{"formula": "MoPd4Ag", "sg": "Pmmm", "case": "-1.2% biaxial strain in the (010) plane", "xc": "PET-OMAD-S (machine-learned potential)", "E_strained − E_unstrained [meV atom⁻¹]": 3.330, "mean in-plane normal stress in the tension-positive convention [GPa]": -2.760}
{"formula": "AgCuAl2O4", "sg": "P-6m2", "case": "-1% biaxial strain in the (0001) plane", "xc": "PET-OMAD-S (machine-learned potential)", "E_strained − E_unstrained [meV atom⁻¹]": 2.357, "mean in-plane normal stress in the tension-positive convention [GPa]": -3.698}
{"formula": "cinnabar (HgS)", "sg": "P3221", "case": "-3% biaxial strain in the (10-10) plane", "xc": "r²SCAN+D3(BJ)", "E_strained − E_unstrained [meV atom⁻¹]": 6.993, "mean in-plane normal stress in the tension-positive convention [GPa]": -1.597}
{"formula": "ZrSi2CGe2", "sg": "Imm2", "case": "-1.5% biaxial strain in the (100) plane", "xc": "PET-OMat-S (machine-learned potential)", "E_strained − E_unstrained [meV atom⁻¹]": 4.403, "mean in-plane normal stress in the tension-positive convention [GPa]": -2.431}
{"formula": "YSeI", "sg": "Pmmn", "case": "-3% biaxial strain in the (001) plane, other dimensions held", "xc": "MACE-MPA-0+D3(BJ) (machine-learned potential)", "E_strained − E_unstrained [meV atom⁻¹]": 17.41, "mean in-plane normal stress in the tension-positive convention [GPa]": -2.900}
{"formula": "BaCaNi", "sg": "P21/m", "case": "+2% uniaxial strain along [100], other dimensions held", "xc": "r2SCAN", "E_strained − E_unstrained [meV atom⁻¹]": 0.767, "uniaxial normal stress (compression negative) [GPa]": 0.331}
{"formula": "CdI2-type NiO2", "case": "+1.5% shear strain between [11-20] and [0001]", "xc": "MACE-MPA-0+D3(BJ) (machine-learned potential)", "remark": "doubtful: it relaxed to a cell whose proportions differ from the given one's by over 8%", "E_strained − E_unstrained [meV atom⁻¹]": 0.405, "shear stress [GPa]": 0.771}
{"formula": "Sr3CaO12", "sg": "C2", "case": "+1.8% shear strain between [010] and [001]", "xc": "SevenNet-l3i5 (machine-learned potential)", "remark": "doubtful: it relaxed to a cell whose proportions differ from the given one's by over 8%", "E_strained − E_unstrained [meV atom⁻¹]": 0.326, "shear stress [GPa]": 0.398}
{"formula": "HfTi2Zn2Al2", "sg": "C2/m", "case": "+0.75% biaxial strain in the (001) plane", "xc": "r2SCAN", "E_strained − E_unstrained [meV atom⁻¹]": 1.233, "mean in-plane normal stress in the tension-positive convention [GPa]": 1.621}
{"formula": "BaSr3Ni4Si4", "sg": "I4mm", "case": "+2.25% biaxial strain in the (100) plane", "xc": "r²SCAN+SOC", "remark": "doubtful", "E_strained − E_unstrained [meV atom⁻¹]": 4.711}
{"formula": "2H-CuAlO2", "sg": "P63/mmc", "case": "+1% biaxial strain in the (10-10) plane", "xc": "SevenNet-0 (machine-learned potential)", "E_strained − E_unstrained [meV atom⁻¹]": 2.766, "mean in-plane normal stress in the tension-positive convention [GPa]": 4.262}
{"formula": "RbKH2S2O6", "sg": "P1", "case": "-1.5% uniaxial strain along [001]", "xc": "PBEsol", "E_strained − E_unstrained [meV atom⁻¹]": 0.410, "uniaxial normal stress (compression negative) [GPa]": -0.415}
{"formula": "ordered Bi2Se0.5Te2.5", "sg": "R-3m", "case": "+1.6% uniaxial strain along [1-100]", "xc": "r²SCAN+rVV10", "E_strained − E_unstrained [meV atom⁻¹]": 1.431, "uniaxial normal stress (compression negative) [GPa]": 0.853}
{"formula": "SrPdH4", "sg": "Immm", "case": "+1.5% shear strain between [001] and [100]", "xc": "r2SCAN", "E_strained − E_unstrained [meV atom⁻¹]": 0.086, "shear stress [GPa]": 0.148}
{"formula": "VIr3", "sg": "Pm-3m", "case": "+1.5% uniaxial strain along [001]", "xc": "SevenNet-l3i5 (machine-learned potential)", "E_strained − E_unstrained [meV atom⁻¹]": 2.749, "uniaxial normal stress (compression negative) [GPa]": 4.205}
{"formula": "MgSc2GeO6", "sg": "P-3m1", "case": "+0.8% biaxial strain in the (0001) plane", "xc": "r2SCAN", "E_strained − E_unstrained [meV atom⁻¹]": 0.968, "mean in-plane normal stress in the tension-positive convention [GPa]": 1.623}
{"formula": "ordered Ba0.5Ca0.5F", "sg": "R-3m", "case": "+1.6% uniaxial strain along [11-20]", "xc": "r2SCAN", "E_strained − E_unstrained [meV atom⁻¹]": 0.923, "uniaxial normal stress (compression negative) [GPa]": 0.692}
{"formula": "Mn2CoAl", "sg": "F-43m", "case": "+3% biaxial strain in the (110) plane", "xc": "r2SCAN", "E_strained − E_unstrained [meV atom⁻¹]": 19.97, "mean in-plane normal stress in the tension-positive convention [GPa]": 7.744}
{"formula": "AgInGa4S4Se4", "sg": "P-42m", "case": "+2.25% shear strain between [110] and [001]", "xc": "PBEsol", "E_strained − E_unstrained [meV atom⁻¹]": 0.713, "shear stress [GPa]": 0.435}
{"formula": "B3N2P", "sg": "Imm2", "case": "-1.5% biaxial strain in the (100) plane, other dimensions held", "xc": "PBEsol", "E_strained − E_unstrained [meV atom⁻¹]": 8.632, "mean in-plane normal stress in the tension-positive convention [GPa]": -12.26}
{"formula": "C6H5I2N", "sg": "P212121", "case": "-1% biaxial strain in the (010) plane", "xc": "r²SCAN+D3(BJ)-ATM", "E_strained − E_unstrained [meV atom⁻¹]": 0.133, "mean in-plane normal stress in the tension-positive convention [GPa]": -0.118}
{"formula": "CdZnSeTe", "sg": "Pmm2", "case": "+1% biaxial strain in the (001) plane", "xc": "r2SCAN", "E_strained − E_unstrained [meV atom⁻¹]": 0.825, "mean in-plane normal stress in the tension-positive convention [GPa]": 0.507}
{"formula": "TiMnCoSn", "sg": "F-43m", "case": "+1.5% biaxial strain in the (001) plane", "xc": "r2SCAN", "E_strained − E_unstrained [meV atom⁻¹]": 7.093, "mean in-plane normal stress in the tension-positive convention [GPa]": 5.433}
{"formula": "GaAlB2N4", "sg": "R3m", "case": "+2% biaxial strain in the (0001) plane, other dimensions held", "xc": "r2SCAN", "E_strained − E_unstrained [meV atom⁻¹]": 11.58, "mean in-plane normal stress in the tension-positive convention [GPa]": 11.11}